DFT results

[PBEsol] AuW (space group Pm-3m, No. 221): density of states within about 0.2 eV of the Fermi energy = 1.265 states/eV per atom, Fermi-surface average of vF = 3.716 10⁵ m/s
[r2SCAN] Na2O6PdSe2 (space group C2/m, No. 12): computed direct band gap = 1.94 eV
[r2SCAN with HSE06 band edges] lanthanum orthotantalate (LaTaO4) (space group Cmc21, No. 36), antisite Ta on the La sublattice (Ta_{La}) (remark: The perfect crystal gains by a distortion that a defect or a carrier set off in another calculation, so it is probably unstable at 0 K, and these numbers are for the undistorted form): (2+/+) double donor level above the valence band = 4.34 eV, (2+/+) double donor level below the conduction band = 0.57 eV
[B3LYP] UO2 (space group Fm-3m): cell parameter a = 5.523 angstrom; vs lab value: a = 5.468 Å
[r2SCAN] Al6Ga12Ge (space group R-3, No. 148): bare conduction-electron plasma energy Ep = 6.43 eV, lowest plasmon energy = 14.20 eV, plasmonic figure of merit −ε′/ε″ at 633 nm = 1.4, total solar absorptance of an opaque surface = 16 %, luminous transmittance T_lum for a 10 nm thin film = 13 %, bandwidth of hyperbolic dispersion = 0.00 eV
[HSE06] GaP0.75As0.25 (space group P63mc), random alloy: conduction band edge near k = (0.45, 0, 0.33) relative to the VBM = 2.07 eV, separation between the VBM and the conduction-band M valley = 2.12 eV
[r2SCAN+rVV10] C14H15NO2S2 (space group P21, No. 4): C–H nearest-neighbor distance = 1.08 angstrom, shortest C–C bond length = 1.39 angstrom, O–S nearest-neighbor distance = 1.45 angstrom, N–S nearest-neighbor distance = 1.55 angstrom
[r2SCAN+rVV10] HgKLiTe2 (space group I-4m2, No. 119): energy above the ground-state hull = 0.0 meV per atom, atomization energy per atom = 2.51 eV per atom, density = 5.48 g cm⁻³, DFT+SOC formation energy = -0.860 eV per atom
[r2SCAN+rVV10 with HSE06 band edges] AlCdSSb (space group R3m, No. 160), O replacing Sb (O_{Sb}): (+/-) transition level above the valence band = 0.86 eV, (+/-) transition level below the conduction band = 0.19 eV
[r2SCAN+rVV10 with HSE06 band edges] strontium thioindate (SrIn2S4) (space group Fddd, No. 70), La replacing Sr (La_{Sr}), site 8a at 0.12 0.12 0.12 (remark: further charges may be stable): N_unpaired (q = +1) = 0.00, N_unpaired (q = 0) = 1
[r2SCAN and r2SCAN+rVV10] defect chalcopyrite zinc indium selenide: highest polar longitudinal optical phonon frequency = 239 cm-1
[r2SCAN+rVV10 with HSE06 band edges] 2H-tungsten(IV) sulfide (space group P63/mmc, No. 194), F replacing S (F_{S}), in the growth that favours it most: defect formation energy at mid-gap = 1.78 eV